First-principles data

Crystal & Space group & Theory & Energy above hull [meV/atom] & Cohesive energy [eV/atom] & States at Fermi level [per eV per atom] & Unenhanced Sommerfeld coefficient [mJ/(mol K²)] & Density [g/cm³] & Formation energy with spin-orbit coupling [eV/atom] \\
\hline
AuGaTi & Immm, #71 & r2SCAN meta-GGA & 31 & 4.11 & 0.45 & 3.18 & 10.64 & -0.485 \\
FePTa & Pnma, #62 & r2SCAN meta-GGA & 0.0 & 6.07 & 0.23 & 1.65 & 11.92 & -0.731 \\